KCu2VS4 [Ama2] (at 300 K) was studied in r²SCAN, where its frequency at 50% cumulative lattice thermal conductivity equals 37 1/cm and its frequency at 90% cumulative lattice thermal conductivity equals 132 1/cm.

monoclinic SnSb₃As [Cc, No. 9] was studied in r2SCAN+rVV10, where its ΔE_hull equals 86 meV per atom, its atomization energy per atom equals 2.93 eV per atom, its ρ_calc equals 5.99 g/cc and its E_form (SOC) equals 0.050 eV per atom.

Holes in monoclinic BaN₆ [P2₁/m, No. 11] was studied in HSE06 + SOC, where its absolute Seebeck coefficient S(T = 300 K) at doping level N = 1e+18 cm⁻³ equals 676 μV/K, its absolute Seebeck coefficient S(T = 300 K) at doping level N = 1e+19 cm⁻³ equals 478 μV/K, its absolute Seebeck coefficient S(T = 300 K) at doping level N = 1e+20 cm⁻³ equals 282 μV/K and its absolute Seebeck coefficient S(T = 300 K) at doping level N = 1e+21 cm⁻³ equals 116 μV/K.

Ge on P's site in AlSiP [P3m1] (site 1c at 2/3 1/3 0.42, in the growth that favours it most) was studied in r2SCAN with HSE06 band edges, where its formation energy with the Fermi level at midgap equals 0.71 eV.